Calculated properties

Crystal; Space group; Functional; Magnetic moment per formula unit [μB]
YSc2S3; P-3m1; r2SCAN; 0.00
Co2PdAl3; P4/mmm; r2SCAN; 0.00